Calculated properties

Zr2PbCaO6 (P4/mmm, #123) | PET-OMat-S (machine-learned potential) | unit cell volume: 144.1 Å³ | number of atoms in the cell: 10
PtHfS4 (C2/m, #12) | rVV10 | unit cell volume: 256.1 Å³ | number of formula units Z: 2
Zn4MoTa (F-43m, #216) | SevenNet-0 (machine-learned potential) | unit cell volume (Z = 4): 349.3 Å³
NiPd3Hg2Al3 (I4mm) | DFT-r2SCAN | unit cell volume (18 atoms): 277.9 Å³